Computed values

We ran PET-MAD-S 1.6 (machine-learned potential) on KLiCdS2 in P3m1, #156 and found that its cell volume (5 atoms) is 116.3 Å³.

When FeV3N4 in P-6m2 is calculated with r2SCAN meta-GGA, the unit-cell volume is 135.5 Å³, the number of atoms in the cell is 16 and the volume per atom is 8.470 Å³.

When Zr2O in P-3m1, #164 is calculated with r2SCAN meta-GGA, the cell volume V (3 atoms) is 48.26 Å³.

When Cs2NiAuBr6 in I4/mmm, #139 is calculated with r²SCAN+U+rVV10, the volume of the conventional unit cell (Z = 2) is 612.2 Å³ and the volume per atom is 30.61 Å³.

When Cu2ZnSnSe4 in Fmm2, #42 is calculated with PET-OMat-S (machine-learned potential), the volume of the unit cell (Z = 4) is 763.7 Å³.

When Pb3HfTi2O9 in P4mm, #99 is calculated with SevenNet-0 (machine-learned potential) (remark: doubtful: it relaxed to a cell whose proportions differ from the given one's by over 8%), the volume of the unit cell (Z = 1) is 209.3 Å³ and the volume per atom is 13.95 Å³.

We ran r²SCAN+SOC on Ta2GeC in P63/mmc, #194 and found that its conventional cell volume is 113.1 Å³ and its number of formula units Z is 2.

We ran PET-OMat-S (machine-learned potential) on pyrite-type CuS2 and found that its volume of the unit cell (12 atoms) is 196.2 Å³.

When zinc-blende SiGe in F-43m is calculated with DFT-LDA, the cell volume V is 164.7 Å³ and the number of formula units Z is 4.

We ran DFT (PBEsol) on In6HgTe4 in P-1, #2 and found that its conventional cell volume (11 atoms) is 328.3 Å³.

When FeTe in P63/mmc, #194 is calculated with DFT (PBE) (remark: not the ground state; doubtful), the unit-cell volume is 78.80 Å³ and the number of atoms in the cell is 4.

We ran r²SCAN+rVV10 on Y2RhGe in Amm2, #38 and found that its unit-cell volume (8 atoms) is 175.7 Å³ and its volume per atom is 21.96 Å³.

We ran DFT (PBEsol) on Ni4Au2CuAgPb8 in C2/m and found that its volume of the unit cell is 664.0 Å³ and its number of formula units Z is 2.

We ran DFT (PBEsol) on In2Ga3AlAs5P in Cm, #8 and found that its cell volume (Z = 2) is 575.0 Å³.

When In2SeCl4 in I4/mmm, #139 is calculated with HSE06 hybrid DFT, the unit cell volume is 456.2 Å³, the number of formula units Z is 2 and the volume per atom is 32.59 Å³.

When V4SiC3 in P63/mmc is calculated with r2SCAN meta-GGA, the volume of the conventional unit cell is 161.3 Å³ and the number of atoms in the cell is 16.

We ran HSE06+D3 on LaAgSb2 in P4/nmm, #129 and found that its unit cell volume is 198.5 Å³, its number of atoms in the cell is 8 and its volume per atom is 24.81 Å³.

We ran HSE06 hybrid DFT on Ru2Si in Fm-3m, #225 and found that its volume of the unit cell (Z = 4) is 171.4 Å³.

We ran DFT (PBEsol) on CuBiSe2 in R3m, #160 and found that its cell volume (hexagonal axes) is 319.2 Å³ and its number of formula units Z is 3.

When La4BiAsSb2 in P2/m, #10 is calculated with DFT (PBEsol), the conventional cell volume (8 atoms) is 261.5 Å³.

We ran r²SCAN+rVV10 on CoInTiTe3 in P21/m, #11 and found that its cell volume V is 313.6 Å³, its number of formula units Z is 2 and its volume per atom is 26.13 Å³.

We ran LDA+U on EuPtSn2Si in I4mm, #107 and found that its unit cell volume is 221.0 Å³ and its number of formula units Z is 2.

We ran r²SCAN+rVV10 on RbDyTe2 in R-3m, #166 and found that its cell volume V (hexagonal axes) is 438.7 Å³ and its number of atoms in the cell is 12.

We ran HSE06 hybrid DFT on TlBa2NbO6 in P4mm, #99 and found that its unit cell volume (Z = 1) is 150.8 Å³ and its volume per atom is 15.08 Å³.